CuAgC₄N₆ [Amm2, #38] | PET-OMat-S (machine-learned potential) (remark: doubtful: it relaxed to a cell whose proportions differ from the given one's by over 8%) | cell volume V: 871.4 Å³ | number of formula units Z: 4
Ba8InCr7F40 [P1] | r2SCAN+U | cell volume V (Z = 1): 791.3 Å³ | volume per atom: 14.13 Å³
SrTa₂O₆ (strontium tantalum oxide) [Pbcn, #60] | r²SCAN | cell volume V: 483.8 Å³ | number of formula units Z: 4 | volume per atom: 13.44 Å³
Ta-Os-Fe-Ir compound Ta₄OsFe₂Ir [R3̄m, #166] | PET-OMat-S (machine-learned potential) | cell volume V (hexagonal axes, Z = 3): 374.8 Å³
InAl3Sb4 [P3m1] | PBEsol+SOC | cell volume V: 243.4 Å³ | number of formula units Z: 1
trigonal SbI₃ | vdW-DF2 | cell volume V (hexagonal axes): 1128 Å³ | number of atoms in the cell: 24 | volume per atom: 46.98 Å³
CaAl₂B₂O₇ [R3̄c, #167] | PBEsol | cell volume V (hexagonal axes): 943.2 Å³ | number of formula units Z: 6
La₃CSb [Pm3̄m, #221] | r2SCAN+SOC | cell volume V: 139.7 Å³ | number of atoms in the cell: 5 | volume per atom: 27.95 Å³
WC-type TaAs | r²SCAN | cell volume V: 34.74 Å³ | number of formula units Z: 1 | volume per atom: 17.37 Å³
CO₂ [Pnma, #62] | r2SCAN+D3(BJ) (remark: doubtful: two programs disagree under rVV10) | cell volume V: 168.3 Å³ | number of atoms in the cell: 12
Al₂Ge₂O₇ [C2/c, #15] | MACE-MPA-0 (machine-learned potential) | cell volume V: 523.3 Å³ | number of formula units Z: 4
fcc Ir [Fm-3m] | r2SCAN+rVV10 | cell volume V (4 atoms): 56.89 Å³